DFT results

R-3m BaSiF6(11-20)/R-3m RbLuSe2(10-14) interface / r2SCAN+rVV10 / ideal work of separation 0.321 J m-2 / shortest distance across the interface 2.37 angstrom / interface dipole potential step ΔV 0.156 eV